formula  symmetry  functional  remark  result
C$_{14}$N$_2$H$_6$SeS  P1  vdW-DF3-opt2  -  volume of the unit cell (24 atoms) 265.7 Å³; volume per atom 11.07 Å³
ordered CdS$_{0.6}$Se$_{0.4}$  Cm  DFT (r2SCAN)  -  volume of the unit cell 535.6 Å³; number of atoms in the cell 20
PtMoGe  P2$_1$/m  DFT (PBEsol)  -  volume of the unit cell 91.20 Å³; number of atoms in the cell 6
SiC$_3$  Fmm2  DFT (LDA)  -  volume of the unit cell (16 atoms) 131.8 Å³; volume per atom 8.240 Å³
ordered RbNaSnSbBr$_{0.5}$Cl$_{0.5}$  R3m  HSE06+D3  -  volume of the unit cell (hexagonal axes) 942.6 Å³; number of atoms in the cell 30; volume per atom 31.42 Å³
Ga$_4$N$_3$P  P$\bar{4}$3m  DFT (r2SCAN)  -  volume of the unit cell 106.9 Å³; number of formula units Z 1; volume per atom 13.36 Å³
Ge$_8$Bi$_2$AsP$_3$  Pm  DFT (LDA)  -  volume of the unit cell 277.2 Å³; number of formula units Z 1
Co$_2$KSe$_2$  I4/mmm  HSE12s  doubtful  volume of the unit cell 225.7 Å³; number of atoms in the cell 10
AlB2-type niobium diboride  -  DFT (r2SCAN)  -  volume of the unit cell (3 atoms) 27.66 Å³
AlTiBr$_6$  R$\bar{3}$  DFT (r2SCAN)  -  volume of the unit cell (hexagonal axes, Z = 3) 625.5 Å³
GeSb$_2$Te$_4$ (GST124)  I$\bar{4}$m2  DFT (PBE)  -  volume of the unit cell (14 atoms) 450.4 Å³
AuRbICl  R3m  DFT (PBEsol)  -  volume of the unit cell (hexagonal axes) 590.4 Å³; number of formula units Z 3
TiAlO3  Pnma, No. 62  MACE-MPA-0 (machine-learned potential)  -  volume of the unit cell (Z = 4) 182.7 Å³
Tl2Pb2O3  P21/c  DFT (r2SCAN)  -  volume of the unit cell (Z = 4) 626.6 Å³
cubic La2O3  Ia-3  PET-OMat (a learned potential that was trained on PBE), at its own relaxed structure and not DFT's  -  volume of the unit cell 1481 Å³; number of atoms in the cell 80
Ti$_3$CSb  Cmcm  DFT (r2SCAN)  -  volume of the unit cell 305.6 Å³; number of formula units Z 4
AlCuRu$_2$  I$\bar{4}$m2  SevenNet-l3i5 (machine-learned potential)  -  volume of the unit cell (8 atoms) 108.8 Å³
HgRuBa$_2$O$_6$  Fm$\bar{3}$m  DFT (PBEsol)  -  volume of the unit cell (40 atoms) 580.1 Å³
Fe$_2$GeO$_4$ (iron orthogermanate)  Fd$\bar{3}$m  DFT (PBEsol)  -  volume of the unit cell (56 atoms) 580.6 Å³; volume per atom 10.37 Å³
BiGaMg  Pnma  r2SCAN+rVV10  -  volume of the unit cell 305.2 Å³; number of atoms in the cell 12
wurtzite magnesium telluride  -  DFT (r2SCAN)  -  volume of the unit cell (4 atoms) 134.9 Å³
Ti$_2$CSb  P6$_3$/mmc  DFT (PBEsol)  -  volume of the unit cell 116.3 Å³; number of atoms in the cell 8; volume per atom 14.54 Å³
Ni$_3$Ru$_4$Cu  P2/m  DFT (PBEsol)  -  volume of the unit cell (8 atoms) 97.44 Å³; volume per atom 12.18 Å³
MgCuO2  P-6m2, No. 187  r2SCAN+D4  -  volume of the unit cell (Z = 1) 42.87 Å³
ZnBa$_3$O$_4$  R$\bar{3}$c  SG4  -  volume of the unit cell (hexagonal axes, Z = 6) 868.6 Å³
Ag$_8$CaSr$_3$  C2  DFT (r2SCAN)  -  volume of the unit cell 598.6 Å³; number of formula units Z 2; volume per atom 24.94 Å³
Ni$_3$WTi$_4$  P4/mmm  vdW-DF3-opt2  -  volume of the unit cell (8 atoms) 111.4 Å³; volume per atom 13.92 Å³
Ga$_3$Te$_2$S$_2$  C2/m  DFT (r2SCAN)  -  volume of the unit cell (14 atoms) 316.7 Å³
Sn$_2$ZrHfS$_8$  C2/m  DFT (PBEsol)  -  volume of the unit cell 551.0 Å³; number of formula units Z 2
HfSnTe4  Cmc2_1, No. 36  r2SCAN+rVV10  -  volume of the unit cell 763.6 Å³; number of atoms in the cell 24
CrAl$_2$Bi$_8$Si$_9$O$_{36}$  Pm  DFT (r2SCAN)  -  volume of the unit cell (56 atoms) 787.9 Å³
NbAs$_2$ (niobium diarsenide)  I4/mmm  DFT (LDA)  -  volume of the unit cell (Z = 2) 97.32 Å³